tetragonal MnPd15Zn4 (P4/mmm) | r2SCAN meta-GGA | plasma energy 4.86 eV | square root of the mean-square Fermi velocity 3.63 ×10⁵ m/s | ρ·λ 9.30 ×10⁻¹⁶ Ω m² | ωp,min 4.53 eV | maximum plasma energy ħω_p 5.02 eV | ρ × λ (best axis) 8.87 ×10⁻¹⁶ Ω m²
Pd5InTe (P4/mmm) | r2SCAN meta-GGA | plasma energy 3.55 eV | square root of the mean-square Fermi velocity 4.49 ×10⁵ m/s | ρ·λ 19.7 ×10⁻¹⁶ Ω m² | ωp,min 3.46 eV | maximum plasma energy ħω_p 3.72 eV | ρ × λ (best axis) 19.4 ×10⁻¹⁶ Ω m²
Nb2Cr3Mn (R-3m) | r2SCAN meta-GGA | plasma energy 3.54 eV | square root of the mean-square Fermi velocity 3.16 ×10⁵ m/s | ρ·λ 13.5 ×10⁻¹⁶ Ω m² | ωp,min 3.31 eV | maximum plasma energy ħω_p 3.65 eV | ρ × λ (best axis) 13.2 ×10⁻¹⁶ Ω m²
orthorhombic CuIr5Ti6 (Cmmm) | r2SCAN meta-GGA | plasma energy 4.14 eV | square root of the mean-square Fermi velocity 3.54 ×10⁵ m/s | ρ·λ 11.2 ×10⁻¹⁶ Ω m² | ωp,min 3.64 eV | maximum plasma energy ħω_p 4.96 eV | ρ × λ (best axis) 8.45 ×10⁻¹⁶ Ω m²
orthorhombic O14PW4 (P212121) | r2SCAN+U | plasma energy 2.02 eV | square root of the mean-square Fermi velocity 5.87 ×10⁵ m/s | ρ·λ 84.6 ×10⁻¹⁶ Ω m² | ωp,min 0.07 eV | maximum plasma energy ħω_p 2.57 eV | ρ × λ (best axis) 49.1 ×10⁻¹⁶ Ω m²
Hf3Pd2Pt (P21/m) | r2SCAN meta-GGA | plasma energy 2.60 eV | square root of the mean-square Fermi velocity 2.77 ×10⁵ m/s | ρ·λ 22.4 ×10⁻¹⁶ Ω m² | ωp,min 2.44 eV | maximum plasma energy ħω_p 2.68 eV | ρ × λ (best axis) 21.1 ×10⁻¹⁶ Ω m²
tetragonal Ag4Al8La (I4/mmm) | r2SCAN meta-GGA | plasma energy 4.52 eV | square root of the mean-square Fermi velocity 7.11 ×10⁵ m/s | ρ·λ 18.3 ×10⁻¹⁶ Ω m² | ωp,min 4.45 eV | maximum plasma energy ħω_p 4.67 eV | ρ × λ (best axis) 17.1 ×10⁻¹⁶ Ω m²
tetragonal Ca2Cu3Ge4Ir (P-4m2) | r2SCAN meta-GGA | plasma energy 5.11 eV | square root of the mean-square Fermi velocity 6.77 ×10⁵ m/s | ρ·λ 13.5 ×10⁻¹⁶ Ω m² | ωp,min 3.14 eV | maximum plasma energy ħω_p 5.85 eV | ρ × λ (best axis) 10.3 ×10⁻¹⁶ Ω m²
Ag6Ga2Al3 (R-3m) | r2SCAN meta-GGA | plasma energy 7.41 eV | square root of the mean-square Fermi velocity 10.7 ×10⁵ m/s | ρ·λ 10.0 ×10⁻¹⁶ Ω m² | ωp,min 5.93 eV | maximum plasma energy ħω_p 8.04 eV | ρ × λ (best axis) 8.39 ×10⁻¹⁶ Ω m²
BiZrS2 (C2/c) | r2SCAN meta-GGA | plasma energy 4.81 eV | square root of the mean-square Fermi velocity 6.75 ×10⁵ m/s | ρ·λ 15.6 ×10⁻¹⁶ Ω m² | ωp,min 3.98 eV | maximum plasma energy ħω_p 5.25 eV | ρ × λ (best axis) 13.3 ×10⁻¹⁶ Ω m²
W3Mo (P2/m) | r2SCAN meta-GGA | plasma energy 7.48 eV | square root of the mean-square Fermi velocity 9.06 ×10⁵ m/s | ρ·λ 8.39 ×10⁻¹⁶ Ω m² | ωp,min 7.37 eV | maximum plasma energy ħω_p 7.60 eV | ρ × λ (best axis) 8.13 ×10⁻¹⁶ Ω m²
monoclinic NbO6Sr2Zn (P21/c) | r2SCAN meta-GGA | plasma energy 2.07 eV | square root of the mean-square Fermi velocity 2.78 ×10⁵ m/s | ρ·λ 35.4 ×10⁻¹⁶ Ω m² | ωp,min 2.04 eV | maximum plasma energy ħω_p 2.09 eV | ρ × λ (best axis) 34.7 ×10⁻¹⁶ Ω m²
SrAu4Cd2 (I4/mmm) | r2SCAN meta-GGA | plasma energy 5.18 eV | square root of the mean-square Fermi velocity 9.09 ×10⁵ m/s | ρ·λ 18.2 ×10⁻¹⁶ Ω m² | ωp,min 4.84 eV | maximum plasma energy ħω_p 5.34 eV | ρ × λ (best axis) 16.9 ×10⁻¹⁶ Ω m²
hexagonal SnYbZn (P63mc) | r2SCAN meta-GGA | plasma energy 2.29 eV | square root of the mean-square Fermi velocity 4.06 ×10⁵ m/s | ρ·λ 40.8 ×10⁻¹⁶ Ω m² | ωp,min 1.56 eV | maximum plasma energy ħω_p 2.58 eV | ρ × λ (best axis) 33.3 ×10⁻¹⁶ Ω m²
tetragonal Ba2Ga5Sn3 (P-4m2) | r2SCAN meta-GGA | plasma energy 4.74 eV | square root of the mean-square Fermi velocity 8.81 ×10⁵ m/s | ρ·λ 21.4 ×10⁻¹⁶ Ω m² | ωp,min 1.30 eV | maximum plasma energy ħω_p 5.73 eV | ρ × λ (best axis) 14.9 ×10⁻¹⁶ Ω m²
SrLa2Au2 (P4/mbm) | r2SCAN meta-GGA | plasma energy 2.60 eV | square root of the mean-square Fermi velocity 2.40 ×10⁵ m/s | ρ·λ 20.0 ×10⁻¹⁶ Ω m² | ωp,min 2.50 eV | maximum plasma energy ħω_p 2.65 eV | ρ × λ (best axis) 19.9 ×10⁻¹⁶ Ω m²